Simulation summary

Calculations on L12 FePt3 with HSE06 (remark: not the ground state) yield a net magnetic moment of 5.31 μB/formula unit.
With r2SCAN+rVV10, we obtain for rhombohedral CsBaAu3Sb2 (R-3m) a magnetic moment of 0.00 μB/formula unit.
With r2SCAN, we obtain for monoclinic TiIn2Ge (P21) a magnetic moment per formula unit of 0.00 μB.
With AM05, we obtain for orthorhombic Mn2Co3In (Cmmm) (remark: another spin order may be lower) a magnetic moment per formula unit of 8.78 μB.
With r2SCAN, we obtain for SrSi (Pnma) a net magnetic moment of 0.00 μB per formula unit.
With r2SCAN, we obtain for tetragonal Y2ThSiON4 (I4/mcm) a total magnetic moment of 0.00 μB/formula unit.
With r2SCAN+rVV10, we obtain for FeSi-type RuSi (P213) a magnetic moment per formula unit of 0.00 μB.
With BLYP, we obtain for hexagonal HfCo7 (P-6m2) (remark: another spin order may be lower) a net magnetic moment of 8.26 μB per formula unit.
Calculations on NbO-type tungsten mononitride with r2SCAN yield a magnetic moment of 0.00 μB/formula unit.
With r2SCAN, we obtain for monoclinic Li5Tc3O13 (P21) a magnetic moment of 0.00 μB/formula unit.
With r2SCAN+rVV10, we obtain for Ca4N2S (Pnma) a net moment of 0.00 μB/formula unit.
With r2SCANh, we obtain for tetragonal strontium stannate a net moment per formula unit of 0.00 μB.